Calculated properties

Q: What does SevenNet-l3i5+D3(BJ) (machine-learned potential) give for a 2D sheet of ordered AlSe0.5S0.5 (parallel bilayer, Se-on-S stacking)?
A: The binding energy of the two layers is 0.146 J/m².

Task: estimate the PBE+D3(BJ) result for a sheet of GeSSe (two layers, turned 180°, S over Ge).
Answer: binding energy of the two layers 0.354 J/m²